Q: What does WC give for InGaSe2 in R-3m?
A: The cell volume V (hexagonal axes) is 269.1 Å³ and the number of formula units Z is 3.

Task: estimate the MACE-MPA-0 (machine-learned potential) result for the Ta-Co-Cu-Al compound TaCoCuAl in #99.
Answer: volume of the conventional unit cell 53.61 Å³ and number of formula units Z 1

Q: What does PBE+D3(BJ) give for TaWS2Se2 in #156?
A: The cell volume (Z = 1) is 115.6 Å³.

Q: What does DFT (PBE) give for Se in #65?
A: The conventional cell volume (2 atoms) is 45.37 Å³ and the volume per atom is 22.69 Å³.

Task: estimate the PET-MAD-S 1.6 (machine-learned potential) result for LiLaBi2O7 in I-4m2.
Answer: conventional cell volume 330.8 Å³ and number of formula units Z 2

Task: estimate the DFT (PBE) result for In3As2Sb in Cm.
Answer: cell volume V (Z = 4) 765.1 Å³ and volume per atom 31.88 Å³

Task: estimate the DFT-LDA result for rhombohedral AlF3.
Answer: volume of the conventional unit cell (hexagonal axes, 24 atoms) 245.7 Å³

Q: What does SevenNet-l3i5 (machine-learned potential) give for CaCuP (calcium copper phosphide) in #194?
A: The unit cell volume (6 atoms) is 111.5 Å³.

Q: What does LAK give for HfSiC2 in #160?
A: The unit cell volume (hexagonal axes) is 160.1 Å³ and the number of atoms in the cell is 12.

Q: What does HSE06 hybrid DFT give for the Al-Ag-Zn compound AlAgZn in #187?
A: The conventional cell volume is 50.56 Å³ and the number of atoms in the cell is 3.

Q: What does rigid-ion Morse (force field) give for Ba3SiO5 in #140?
A: The unit cell volume is 611.5 Å³, the number of atoms in the cell is 36 and the volume per atom is 16.99 Å³.

Q: What does SCAN+rVV10 give for RbSiH3 in P21/m?
A: The unit cell volume (10 atoms) is 175.1 Å³.